DFT results

With r²SCAN, we obtain for the Ba-Hg compound BaHg₂ [No. 191] (remark: metallic, and in good metals electrons carry most of the heat) a Pugh ratio (K/G) of 4.39, a longitudinal elastic wave velocity (vl) of 1.94 km/s, a transverse sound velocity of 0.81 km/s, an average elastic wave velocity vm of 0.92 km/s, a T_Debye of 86 K and a lower limit of lattice thermal conductivity of 0.20 W/m-K.

Calculations on Ba6 Ge1 P2 [No. 12] with r2SCAN+rVV10 yield a Pugh ratio (K/G) of 2.41, a longitudinal elastic wave velocity (vl) of 2.90 km/s, a transverse sound velocity of 1.50 km/s, an average elastic wave velocity vm of 1.68 km/s, a T_Debye of 139 K and a lower limit of lattice thermal conductivity of 0.25 W/m-K.

Calculations on C₅H₉LiO₂ [No. 14] with r2SCAN+rVV10 yield a Pugh ratio (K/G) of 2.16, a longitudinal elastic wave velocity (vl) of 4.11 km/s, a transverse sound velocity of 2.20 km/s, an average elastic wave velocity vm of 2.46 km/s, a T_Debye of 360 K and a lower limit of lattice thermal conductivity of 1.1 W/m-K.

Calculations on Y₂RuPdC (yttrium ruthenium palladium carbide) [No. 123] with r²SCAN (remark: metallic, and in good metals electrons carry most of the heat) yield a Pugh ratio (K/G) of 2.40, a longitudinal elastic wave velocity (vl) of 5.26 km/s, a transverse sound velocity of 2.72 km/s, an average elastic wave velocity vm of 3.04 km/s, a T_Debye of 341 K and a lower limit of lattice thermal conductivity of 0.84 W/m-K.

Calculations on Ni₂InSe₃ (nickel indium selenide) [No. 164] with r²SCAN (remark: metallic, and in good metals electrons carry most of the heat) yield a Pugh ratio (K/G) of 1.98, a longitudinal elastic wave velocity (vl) of 3.93 km/s, a transverse sound velocity of 2.16 km/s, an average elastic wave velocity vm of 2.41 km/s, a T_Debye of 269 K and a lower limit of lattice thermal conductivity of 0.64 W/m-K.

With r²SCAN, we obtain for the Ti-Ru-Al compound TiRu₄Al₃ [No. 139] (remark: metallic, and in good metals electrons carry most of the heat) a Pugh ratio (K/G) of 1.97, a longitudinal elastic wave velocity (vl) of 6.78 km/s, a transverse sound velocity of 3.73 km/s, an average elastic wave velocity vm of 4.16 km/s, a T_Debye of 519 K and a lower limit of lattice thermal conductivity of 1.4 W/m-K.

When ZnSnAs2 (I-42d) is measured, the transverse speed of sound is 2.49 km/s and the Debye temperature is 271 K (from data near 4 K, thermal conductivity). With r2SCAN+rVV10, we obtain for ZnSnAs₂ (zinc tin arsenide) [No. 115] a Pugh ratio (K/G) of 1.83, a longitudinal elastic wave velocity (vl) of 4.52 km/s, a transverse sound velocity of 2.54 km/s, an average elastic wave velocity vm of 2.82 km/s, a T_Debye of 288 K and a lower limit of lattice thermal conductivity of 0.63 W/m-K.

With r²SCAN, we obtain for NiPt₃Ge₄ (nickel platinum germanide) [No. 6] (remark: metallic, and in good metals electrons carry most of the heat) a Pugh ratio (K/G) of 2.45, a longitudinal elastic wave velocity (vl) of 4.42 km/s, a transverse sound velocity of 2.27 km/s, an average elastic wave velocity vm of 2.54 km/s, a T_Debye of 302 K and a lower limit of lattice thermal conductivity of 0.80 W/m-K.

With r²SCAN, we obtain for MgS (magnesium sulfide) [No. 160] a Pugh ratio (K/G) of 2.83, a longitudinal elastic wave velocity (vl) of 6.54 km/s, a transverse sound velocity of 3.20 km/s, an average elastic wave velocity vm of 3.60 km/s, a T_Debye of 379 K and a lower limit of lattice thermal conductivity of 0.90 W/m-K.

With r2SCAN+rVV10, we obtain for C₆H₁₂N₂O₈S₃Zn [No. 4] a Pugh ratio (K/G) of 1.96, a longitudinal elastic wave velocity (vl) of 4.26 km/s, a transverse sound velocity of 2.35 km/s, an average elastic wave velocity vm of 2.62 km/s, a T_Debye of 365 K and a lower limit of lattice thermal conductivity of 1.1 W/m-K.

With r²SCAN, we obtain for the Sr-Ca-Ni-Sn compound SrCaNi₄Sn₂ [No. 187] (remark: metallic, and in good metals electrons carry most of the heat) a Pugh ratio (K/G) of 2.12, a longitudinal elastic wave velocity (vl) of 4.31 km/s, a transverse sound velocity of 2.32 km/s, an average elastic wave velocity vm of 2.59 km/s, a T_Debye of 281 K and a lower limit of lattice thermal conductivity of 0.66 W/m-K.

Calculations on the Pt-Cu-Ga compound Pt₃CuGa [No. 15] with r²SCAN (remark: metallic, and in good metals electrons carry most of the heat) yield a Pugh ratio (K/G) of 4.74, a longitudinal elastic wave velocity (vl) of 4.07 km/s, a transverse sound velocity of 1.65 km/s, an average elastic wave velocity vm of 1.87 km/s, a T_Debye of 230 K and a lower limit of lattice thermal conductivity of 0.70 W/m-K.

Calculations on Ni6SnTeSe [I4mm] with r²SCAN (remark: metallic, and in good metals electrons carry most of the heat) yield a Pugh ratio (K/G) of 2.32, a longitudinal elastic wave velocity (vl) of 4.83 km/s, a transverse sound velocity of 2.53 km/s, an average elastic wave velocity vm of 2.83 km/s, a T_Debye of 346 K and a lower limit of lattice thermal conductivity of 0.93 W/m-K.

With r²SCAN, we obtain for the Ca-Ni-Ir-Ga compound CaNiIrGa₂ [No. 119] (remark: metallic, and in good metals electrons carry most of the heat) a Pugh ratio (K/G) of 2.30, a longitudinal elastic wave velocity (vl) of 4.41 km/s, a transverse sound velocity of 2.31 km/s, an average elastic wave velocity vm of 2.59 km/s, a T_Debye of 298 K and a lower limit of lattice thermal conductivity of 0.75 W/m-K.

Calculations on the Hf-Ta-Mo-Rh compound HfTaMoRh [No. 216] with r²SCAN (remark: metallic, and in good metals electrons carry most of the heat) yield a Pugh ratio (K/G) of 2.16, a longitudinal elastic wave velocity (vl) of 5.04 km/s, a transverse sound velocity of 2.70 km/s, an average elastic wave velocity vm of 3.02 km/s, a T_Debye of 351 K and a lower limit of lattice thermal conductivity of 0.89 W/m-K.

With r2SCAN+rVV10, we obtain for C16H18Cu3N2O18P4 [P-1] a Pugh ratio (K/G) of 1.99, a longitudinal elastic wave velocity (vl) of 4.55 km/s, a transverse sound velocity of 2.50 km/s, an average elastic wave velocity vm of 2.78 km/s, a T_Debye of 388 K and a lower limit of lattice thermal conductivity of 1.2 W/m-K.